Calculated properties

* GaIrSc [Pnma]: r2SCAN number of 3d electrons per scandium atom in filled states 1.8, E_F-referenced center of mass of the occupied Sc 3d partial DOS -2.34 eV, number of 5d electrons per iridium atom in filled states 8.1, E_F-referenced center of mass of the occupied Ir 5d partial DOS -2.73 eV, number of 4s electrons per gallium atom in filled states 1.2, E_F-referenced center of mass of the occupied Ga 4s partial DOS -7.12 eV